Q: What does r²SCAN+rVV10 give for a (11-20)-oriented RbFeO6I surface (P312) (5.0 Å thick film) (remark: doubtful: it includes the strain energy of another functional's geometry)?
A: The E_surf is 0.77 J/m².

Q: What does DFT-HSE06 give for a (0 1 0)-oriented CsKPt2O4 surface (Amm2) (5.1 Å thick film) (remark: doubtful: it includes the strain energy of another functional's geometry)?
A: The E_surf is 0.10 J/m².

Q: What does DFT-r2SCAN give for a (0 1 0)-oriented Lu15AlO16Se8 surface (Cm)?
A: The E_surf is 0.99 J/m².

Q: What does DFT-HSE06 give for the (100) surface of Sc5AsSe4 (Immm) (3.8 Å film) (remark: doubtful: it includes the strain energy of another functional's geometry)?
A: The E_surf is 0.89 J/m².

Task: estimate the DFT-r2SCAN result for a (0 2 1)-oriented Ag2MnCO2F6 surface (C2/m).
Answer: E_surf 0.29 J/m²

Q: What does r²SCAN+rVV10 give for a (1 1 0)-oriented La2H3O surface (Pn-3m)?
A: The E_surf is 0.94 J/m².

Task: estimate the DFT-PBEsol result for a (1 1 0)-oriented Fe2AlSi surface (P4/mmm) (15.7 Å thick film).
Answer: E_surf 2.48 J/m²

Task: estimate the DFT-HSE06 result for a (10-10)-oriented Mn5Rh surface (P-62m) (11.3 Å thick film) (remark: doubtful: it includes the strain energy of another functional's geometry).
Answer: E_surf 2.91 J/m²

Q: What does DFT-r2SCAN give for a (1 1 2)-oriented Y2Ni4AlSi3 surface (P-4m2) (ISPIN = 1)?
A: The E_surf is 1.69 J/m².

Task: estimate the DFT-r2SCAN result for a (1 1 -2) slab of sibirskite (CaBO2(OH)).
Answer: E_surf 0.63 J/m²

Task: estimate the DFT-r2SCAN result for the (011) surface of La3InN (Cmcm).
Answer: E_surf 0.77 J/m²

Task: estimate the r²SCAN+rVV10 result for the (101) surface of ScSbTe (Pnma).
Answer: E_surf 0.68 J/m²